When V₂Ni₈Pd (P1̄) is calculated with r2SCAN, the atomic volume is 11.2 Å³ per atom.
When AlB2-type ScB2 (P6/mmm) is calculated with r2SCAN, the percentage change in lattice constant a for a volume change of 1% is 0.30 and the percentage change in lattice constant c for a volume change of 1% is 0.39.
When KCo(HCO2)3 (C2/c) is calculated with r2SCAN+U, the H rms displacement from equilibrium along a, ⟨u_a²⟩^(1/2), at 298 K is 0.259 angstrom, the root mean square displacement (RMSD) of H along the crystallographic b axis at 298 K is 0.201 angstrom, the √⟨u_c²⟩ of H at 298 K is 0.245 angstrom, the C rms displacement from equilibrium along a, ⟨u_a²⟩^(1/2), at 298 K is 0.134 angstrom, the root mean square displacement (RMSD) of C along the crystallographic b axis at 298 K is 0.122 angstrom and the √⟨u_c²⟩ of C at 298 K is 0.129 angstrom.
When a disordered solid solution of V₀.₅Ta₁.₅O₅ (C2/c) is calculated with HSE06, the calculated electronic band gap is 3.39 eV.
When Rb₃AuSn₄ (Pmmn) is calculated with HSE06, the calculated electronic band gap is 0.91 eV.
When AgHg2GaTe4 (I-42m) (-2.4% biaxial strain in the (001) plane) is calculated with BEEF-vdW, the minimum optical phonon frequency ω_min at the Γ point (imaginary modes negative) is 14.98 cm-1.
We ran r2SCAN on ZrTa₃C₄ (Pm3̄m) and found that its interband contribution to ε2 at 0.5 eV is 28, its interband contribution to ε2 at 0.75 eV is 11, its interband contribution to ε2 at 1 eV is 8.7, its interband contribution to ε2 at 1.25 eV is 10, its interband contribution to ε2 at 1.5 eV is 8.7 and its interband contribution to ε2 at 2 eV is 5.8.
When C₁₈H₁₆N₂ (P1̄) is calculated with r2SCAN+rVV10, the minimum C–H interatomic distance is 1.08 angstrom, the minimum C–N interatomic distance is 1.29 angstrom and the closest C–C contact distance is 1.38 angstrom.
When YScV₂O₈ (I4̄) is calculated with r2SCAN+D3(BJ), the low-frequency dielectric constant is 20.1.
When a (100)-oriented surface of ZrMoSi (Pnma) (13.9 Å film) is calculated with BLYP, the near-Fermi-level density of states (DOS, window half-width ≈ 0.2 eV) is 0.594 states/eV per atom.
When K₄Cu₃CdF₁₂ (Im3̄m) is calculated with HSE06, the largest magnitude of the magnetisation integrated over one Cu-centred atomic sphere is 0.85 μB.
When conduction-band electrons in Cu₃AsSe₃S (Cm) is calculated with r2SCAN + SOC (remark: The undoped crystal's own electrons and holes change the coefficient by 10 μV/K or more up to 10²¹ per cm³ at 300 K, up to 10²¹ at 600 K and up to 10²¹ at 900 K, and the second set's often at heavier doping and lower temperature too. Those values, of which some even have their sign reversed, hang on the overlap, and on giving electrons and holes the same relaxation time. r2SCAN can close a real gap. HSE06 gives these bands no gap), the peak τ-scaled power factor σS²/τ at 300 K is 0.063 ×10¹⁰ W/(m K² s) and the peak τ-scaled power factor σS²/τ at 600 K is 0.055 ×10¹⁰ W/(m K² s).